1. Li3Ag2NpS6 (C2/m), 237Np Mössbauer spectrum: r²SCAN Np Mössbauer isomer shift with respect to NpAl<sub>2</sub> -30 mm/s